DFT results

crystal & symmetry & theory & powder d [pm/V] & largest d with pump and harmonic polarised alike [pm/V] & Miller ratio [pm/V] \\
\hline
CuZn2AlTe4 & I-42m & DFT-r2SCAN & 38.9 & 53.2 & 0.103 \\
Cr$_2$AgYO$_8$ & I$\bar{4}$, no. 82 & DFT-r2SCAN & 17.7 & 24.2 & 0.171 \\
dilithium peroxide & P$\bar{6}$m2, no. 187 & DFT-r2SCAN & 0.92 & 1.34 & 0.176 \\
InS & R3m & DFT-r2SCAN & 18.3 & 26.4 & 0.126 \\
Cu2WSe4 & I-42m & DFT-r2SCAN & 38.9 & 53.1 & 0.156 \\
SrPdTeO6 & P312 & DFT-r2SCAN & 7.74 & 11.2 & 0.187 \\
TaCu$_3$Te$_2$Se$_2$ & Cmm2, no. 35 & DFT-r2SCAN & 18.3 & 28.5 & 0.057 \\
Ta$_3$O$_6$N & Cm, no. 8 & DFT-r2SCAN & 1.99 & 3.92 & 0.027 \\
PtP$_2$S$_6$ & C2, no. 5 & DFT-r2SCAN & 48.5 & 72.7 & 0.119 \\
Cu$_2$BaSiS$_4$ & I222, no. 23 & DFT-r2SCAN & 9.35 & 12.8 & 0.099 \\
gallium(III) arsenate & C222$_1$, no. 20 & DFT-r2SCAN & 0.25 & 0.34 & 0.047 \\
Hf$_2$P$_2$O$_{12}$S & Cc, no. 9 & DFT-r2SCAN & 0.38 & 0.52 & 0.078 \\
NaSnP & P63mc & DFT-r2SCAN & 14.2 & 29.6 & 0.028 \\
BeZnSe$_2$ & Cm, no. 8 & DFT-r2SCAN & 8.86 & 13.5 & 0.071 \\
β-silver vanadium trioxide & Cm, no. 8 & DFT-r2SCAN & 4.32 & 7.13 & 0.032 \\
trilithium niobate & Pmn2$_1$, no. 31 & DFT-r2SCAN & 1.01 & 1.17 & 0.114 \\
Fe2Se3S & Pm & DFT-r2SCAN & 27.7 & 53.4 & 0.006 \\
Ga$_2$Na$_2$GeS$_6$ & Fdd2, no. 43 & DFT-r2SCAN & 3.63 & 5.96 & 0.104 \\
α-Na2S2 & P-62m & DFT-r2SCAN & 0.21 & 0.30 & 0.013 \\
phosphorus nitride imide & P2$_1$2$_1$2$_1$, no. 19 & DFT-r2SCAN & 3.09 & 4.22 & 0.190 \\
C8H6CdClN3O3S & P2_1 & DFT-r2SCAN & 0.33 & 0.56 & 0.046 \\
VCu$_3$Se$_2$S$_2$ & Cmm2, no. 35 & DFT-r2SCAN & 6.08 & 9.60 & 0.024 \\
Zn$_2$Cd$_3$TeSe$_4$ & Imm2, no. 44 & DFT-r2SCAN & 26.8 & 42.7 & 0.134 \\
Ge$_4$TeSe$_3$ & Pmn2$_1$, no. 31 & DFT-r2SCAN & 588 & 1299 & 0.024 \\
zinc(II) sulfide & P6$_3$mc, no. 186 & DFT-r2SCAN & 6.18 & 11.5 & 0.071 \\
BeCdS$_2$ & I$\bar{4}$2d, no. 122 & DFT-r2SCAN & 7.62 & 10.4 & 0.091 \\